Calculations on Y4ZrRu2N (space group #15) with r²SCAN yield a ρ of 6.48 g cm⁻³, a decomposition energy ΔE_d (compound minus competing phases) of 86 meV/atom, a cohesive energy per atom of 5.67 eV/atom and a DOS at the Fermi level of 0.54 per eV per atom. Calculations on YBi3O6 (space group #14) with r²SCAN+U yield a ρ of 7.38 g cm⁻³ and a decomposition energy ΔE_d (compound minus competing phases) of 77 meV/atom. With r²SCAN, we obtain for W64Ta24Cu12 metallic glass (at.%) (remark: a learned potential made the glass) a mass density of 17.073 g cm⁻³, an average coordination number of 12.664, a mean bond distance of 2.876 Å and a formation energy of 0.346 eV/atom. Calculations on NaCr2Te4 (space group P2/m) with r²SCAN yield a ρ of 5.24 g cm⁻³, a decomposition energy ΔE_d (compound minus competing phases) of 7 meV/atom, a cohesive energy per atom of 3.04 eV/atom and a DOS at the Fermi level of 0.24 per eV per atom. Calculations on a-(Al2O3)0.199(Ta2O5)0.043(TeO2)0.758 with r²SCAN+rVV10 (remark: a learned potential made the glass) yield a mass density of 5.033 g cm⁻³, a Young's modulus E of 58.1 GPa, an average cation coordination number of 4.12, a mean bond distance of 1.880 Å and a formation energy of -1.86 eV/atom. Calculations on scheelite-type terbium chromate(V) with r²SCAN+U yield a ρ of 6.43 g cm⁻³ and a decomposition energy ΔE_d (compound minus competing phases) of 10 meV/atom. Calculations on ordered Hf0.5Zr2.5N2 (space group #166) with r²SCAN yield a ρ of 7.94 g cm⁻³, a decomposition energy ΔE_d (compound minus competing phases) of 24 meV/atom, a cohesive energy per atom of 6.99 eV/atom and a DOS at the Fermi level of 0.39 per eV per atom. Calculations on BaSn(PO4)2 (space group C2/m) with r²SCAN+rVV10 yield a ρ of 4.44 g cm⁻³, a decomposition energy ΔE_d (compound minus competing phases) of -32 meV/atom and a cohesive energy per atom of 5.61 eV/atom. When BaSn(PO4)2 (C2/m) is measured, the density is 4.369 g/cm³ (single crystal, 298 K, X-ray density, single-crystal X-ray diffraction).